First-principles data

WC predicts that Mg₃GeN in Pm3̄m, cubic has a D(E) averaged from about 0.2 eV below to about 0.2 eV above EF of 0.575 states/eV per atom.
r2SCAN gives a (1 0 0)-oriented RuNbO₄ surface in P4̄2₁m, tetragonal (film thickness 9.6 Å) a nearest-neighbor distance averaged over all atoms of 1.902 angstrom, a slab thickness between the outermost nuclei of 9.416 angstrom and a shortest interatomic distance d_min of 1.830 angstrom.
r2SCAN+rVV10 gives Rb₂U₂VSe₆ in C2/m, monoclinic a magnetization of 0.24 T and a degree of spin polarisation at the Fermi energy of 100 %.
HSE06 gives AcWN₃ in R3c, rhombohedral a computed lowest direct bandgap of 1.94 eV, a computed electronic band gap Eg with SOC included of 1.72 eV and a computed smallest direct gap including spin–orbit coupling (SOC) of 1.84 eV.
r2SCAN gives Pb₂OF₂ in P4₂/nmc, tetragonal an electron band mass of 0.59 m0.
r2SCAN with HSE06 band edges predicts that the point defect Co_Sb in weberite-type calcium pyroantimonate (4d site at (0.25, 0.25, 0.75)) (remark: further charges may be stable) has a ZPL position for hole capture by a center of charge -2 of 2.39 eV, a Franck–Condon relaxation energy on hole trapping by the -2 charge state of 0.69 eV, a mean phonon energy Eph for capture of a hole by the -2 charge state of 72 meV, a HR factor S, lower limit (h⁺ capture, charge state -2) of 9.7, a classical barrier for nonradiative hole capture in charge state -2 of 1.04 eV and an Eem (radiative h⁺ capture, initial charge -2) of 1.70 eV.
r2SCAN gives LaAu₁₁Zn in C2/m, monoclinic a mean La Bader volume of 21.1 Å^3, a mean Au Bader volume of 19.4 Å^3 and a mean Zn Bader volume of 11.2 Å^3.
r2SCAN predicts that Mg₃Rh₄Sn₄ in Immm, orthorhombic has a CIELAB lightness L* of 77, a color coordinate a* of 0.00, a b* coordinate in CIELAB colour space of 4 and a chroma in the CIE L*a*b* colour space of 4.
r2SCAN gives La₇Ta₃W₄O₃₀ in P1̄, triclinic an electron density-of-states effective mass of 11 m0, a Nc at 300 K of 9.5e+20 cm⁻³, an energy separation between the two lowest conduction bands of 0.00 eV, a hole mass of 7.3 m0, an effective hole mass for density of states calculations of 9.5 m0 and a NV (300 K) of 7.4e+20 cm⁻³.
r2SCAN+rVV10 predicts that BaCa₂Sb₂ in P3̄m1, trigonal has a gravimetric heat capacity at constant volume (298 K) of 0.262 J/(g K).
HSE06 predicts that Cs₂CoPd₂Se₄ in Fmmm, orthorhombic has a computed lowest direct bandgap of 1.88 eV.
r2SCAN gives Th₄P₃N₂ in C2/m, monoclinic a free-carrier plasma energy without interband screening of 2.21 eV, a lowest unscreened intraband plasma energy over electric-field directions of 1.32 eV, an energy of the lowest-lying plasmon of 15.81 eV, an absorptance averaged over the solar spectrum in the opaque limit of 67 %, a light transmittance τv of a 10 nm layer of 47 % and a spectral extent of optical hyperbolicity of 0.43 eV.
r2SCAN+rVV10 predicts that Ba₂SrCu in Cmcm, orthorhombic has a bulk interlayer spacing of 7.17 angstrom and a nearest atom-pair distance across the interlayer gap of 4.35 angstrom.
r2SCAN+rVV10 shifted to the HSE06 gap gives C₁₉H₁₆N₄O in Cc, monoclinic a long-wavelength index of refraction of 1.85, a clamped-ion dielectric permittivity ε(∞) of 3.41, a 589 nm refractive index of 1.93, a Δn(λ → ∞) of 0.260, a Δn(589 nm) of 0.316 and an Abbe no. of 12.
r2SCAN predicts that a (1 0 0)-oriented Sr₂NiO₄ surface in Fd3̄m, cubic (top layer a half layer of Sr, then 2 O) has a Δz of surface Sr (positive away from the slab center) of -0.53 angstrom.
r2SCAN predicts that Zn₅Al₂ in P4/mbm, tetragonal has a principal EFG component Vzz at the Al site of 1.24 ×10²¹ V/m², a ηQ(Al) of 0.54, an absolute value of eQV_zz/h at the aluminum nucleus of 4.41 MHz and a highest NQR transition frequency for Al of 1.26 MHz.
r2SCAN+rVV10 gives the point defect Cdᵢ in Cd₂ZnSe₂S in Cmc2₁, orthorhombic (remark: with one Zn atom pushed out of its site, with the framework broken) a Cd binding energy (one added atom) of -2.43 eV.
r2SCAN gives CrO₂ (chromium dioxide) in Pnma, orthorhombic a net magnetic moment μ of 0.7 μB per atom. Experiment gives CrO2 (tetragonal, P42/mnm) a saturation moment per atom of 0.667 μB (low temperature).
r2SCAN predicts that hexagonal lanthanum oxysulfide (evaluated at temperature T = 300 K) has a wavenumber below which modes carry 50% of the heat in a polycrystal with 100 nm grains of 82 cm⁻¹ and a wavenumber below which modes carry 90% of the heat in a polycrystal with 100 nm grains of 159 cm⁻¹.
r2SCAN gives YCuGa3 in I-4m2 a ρλ along the worst axis of 30.5 ×10⁻¹⁶ Ω m².
r2SCAN gives CaH4P2O8 in P-1 an E_f of -2.0 eV atom⁻¹. Experimentally, it has a formation enthalpy of -744.4 kcal/mol (298 K, precipitated).
r2SCAN predicts that Ta₄Nb₅Ru in P4/mmm, tetragonal has a single-crystal elastic constant C11 of 282 GPa, a single-crystal elastic constant C12 of 175 GPa, a single-crystal elastic constant C13 of 153 GPa, a single-crystal elastic constant C33 of 281 GPa, a single-crystal elastic constant C44 of 52.1 GPa and a single-crystal elastic constant C66 of 55.3 GPa.
HSE06 predicts that Cs₂NbO₄H in Cmc2₁, orthorhombic has a computed lowest direct bandgap of 5.45 eV and a computed electronic band gap Eg with SOC included of 5.35 eV.
r2SCAN gives Ba₃Ag₄In₂ in C2/m, monoclinic an E_f of -0.3 eV atom⁻¹.